Calculated properties

DFT (r2SCAN) predicts that a (11-1)-oriented surface of Dy2Ru2Sn (#15) (remark: on (11−1), next to Dy and Ru) has a barrier to splitting adsorbed N2 in r2SCAN of 1.08 eV, a transition-state energy for splitting N2 in r2SCAN of -0.71 eV and an energy of N2's fragments side by side in r2SCAN of -2.18 eV.